DFT results

Task: estimate the r2SCAN result for SrTb2O4 [Pnma].
Answer: nearest-neighbour bond length d(Tb–O) 2.22 angstrom and nearest-neighbour bond length d(Sr–O) 2.62 angstrom

Q: What does r2SCAN give for Hf4Nb2C3P3 [C2/c]?
A: The nearest-neighbour bond length d(Nb–C) is 2.27 angstrom, the nearest-neighbour bond length d(Hf–C) is 2.30 angstrom and the nearest-neighbour bond length d(Nb–P) is 2.60 angstrom.

Task: estimate the r²SCAN+U result for Fe3Cr2SbP6O24 [P1, #1].
Answer: nearest-neighbour bond length d(P–O) 1.50 angstrom, nearest-neighbour bond length d(Fe–O) 1.92 angstrom, nearest-neighbour bond length d(Sb–O) 1.92 angstrom and nearest-neighbour bond length d(Cr–O) 2.07 angstrom

Q: What does r2SCAN give for Ba12MgAu5 [Immm]?
A: The Au–Au nearest-neighbor distance is 3.02 angstrom, the nearest-neighbour bond length d(Ba–Au) is 3.26 angstrom and the nearest-neighbour bond length d(Ba–Mg) is 4.00 angstrom.

Q: What does r²SCAN+rVV10 give for Cu4Ba3Sb4 [C2/m, #12]?
A: The nearest-neighbour bond length d(Cu–Sb) is 2.56 angstrom and the nearest-neighbour bond length d(Ba–Cu) is 3.34 angstrom.

Task: estimate the r²SCAN+rVV10 result for SnGeO3 [R-3].
Answer: nearest-neighbour bond length d(Ge–O) 1.89 angstrom and nearest-neighbour bond length d(Sn–O) 2.13 angstrom

Task: estimate the r²SCAN+U result for LaMn4Am3O12 [Pm].
Answer: nearest-neighbour bond length d(Mn–O) 1.91 angstrom, nearest-neighbour bond length d(Am–O) 2.34 angstrom and nearest-neighbour bond length d(La–O) 2.42 angstrom

Q: What does r²SCAN+rVV10 give for Ba2GeTe5 [Cm]?
A: The nearest-neighbour bond length d(Ge–Te) is 2.58 angstrom, the Te–Te nearest-neighbor distance is 2.74 angstrom and the nearest-neighbour bond length d(Ba–Te) is 3.58 angstrom.

Task: estimate the r2SCAN result for YZn3As3 [P63/mmc].
Answer: nearest-neighbour bond length d(Zn–As) 2.37 angstrom and nearest-neighbour bond length d(Y–As) 2.93 angstrom

Q: What does r2SCAN give for TaInBi2O7 [Imma, #74]?
A: The nearest-neighbour bond length d(Ta–O) is 1.96 angstrom, the nearest-neighbour bond length d(In–O) is 2.15 angstrom and the nearest-neighbour bond length d(Bi–O) is 2.27 angstrom.

Q: What does r2SCAN give for Nb6Zn7 [R-3m]?
A: The Nb–Nb nearest-neighbor distance is 2.43 angstrom, the Zn–Zn nearest-neighbor distance is 2.49 angstrom and the nearest-neighbour bond length d(Nb–Zn) is 2.83 angstrom.

Q: What does r²SCAN+U give for FeCuEuRaO5 [P4mm, #99]?
A: The nearest-neighbour bond length d(Fe–O) is 1.85 angstrom, the nearest-neighbour bond length d(Cu–O) is 1.96 angstrom, the nearest-neighbour bond length d(Eu–O) is 2.42 angstrom and the nearest-neighbour bond length d(Ra–O) is 2.79 angstrom.

Task: estimate the r2SCAN result for ZnPtMg3 [Pmmn, #59].
Answer: nearest-neighbour bond length d(Pt–Zn) 2.50 angstrom and nearest-neighbour bond length d(Mg–Pt) 2.63 angstrom

Q: What does r2SCAN give for Ga5Au2Ti4 [P2/m, #10]?
A: The nearest-neighbour bond length d(Au–Ga) is 2.58 angstrom, the Ga–Ga nearest-neighbor distance is 2.67 angstrom and the nearest-neighbour bond length d(Ti–Ga) is 2.75 angstrom.

Task: estimate the r²SCAN+rVV10 result for Y8Sb3AsTe4 [R-3m, #166].
Answer: nearest-neighbour bond length d(Y–As) 2.91 angstrom, nearest-neighbour bond length d(Y–Sb) 3.01 angstrom and nearest-neighbour bond length d(Y–Te) 3.11 angstrom

Q: What does r2SCAN give for InZr3F15 [R-3c]?
A: The nearest-neighbour bond length d(In–F) is 2.08 angstrom and the nearest-neighbour bond length d(Zr–F) is 2.09 angstrom.

Q: What does r2SCAN give for AuGeS [Pmn21, #31]?
A: The nearest-neighbour bond length d(Ge–S) is 2.29 angstrom and the nearest-neighbour bond length d(Au–Ge) is 2.53 angstrom.

Q: What does r2SCAN give for Mo2IrPt [Pmmm]?
A: The Mo–Mo nearest-neighbor distance is 2.62 angstrom, the Ir–Ir nearest-neighbor distance is 2.73 angstrom and the Pt–Pt nearest-neighbor distance is 2.73 angstrom.

Task: estimate the r²SCAN+U+rVV10 result for FeTl3Cl5 [I422, #97].
Answer: nearest-neighbour bond length d(Fe–Cl) 2.31 angstrom and nearest-neighbour bond length d(Tl–Cl) 3.11 angstrom

Q: What does r2SCAN give for inverse spinel Mg2TiO4 [Imma]?
A: The nearest-neighbour bond length d(Ti–O) is 1.92 angstrom and the nearest-neighbour bond length d(Mg–O) is 1.96 angstrom.

Task: estimate the r2SCAN result for Al2Ir2La [P4/nmm, #129].
Answer: nearest-neighbour bond length d(Ir–Al) 2.47 angstrom and nearest-neighbour bond length d(La–Ir) 3.26 angstrom

Task: estimate the r2SCAN result for Ba2GeF8 [C2/m].
Answer: nearest-neighbour bond length d(Ge–F) 1.79 angstrom and nearest-neighbour bond length d(Ba–F) 2.64 angstrom

Q: What does r2SCAN give for Zn5Sr [Pnma, #62]?
A: The Zn–Zn nearest-neighbor distance is 2.53 angstrom and the nearest-neighbour bond length d(Sr–Zn) is 3.28 angstrom.

Q: What does r2SCAN give for Na2Ge3P3 [C2/m]?
A: The nearest-neighbour bond length d(Ge–P) is 2.32 angstrom and the nearest-neighbour bond length d(Na–P) is 2.97 angstrom.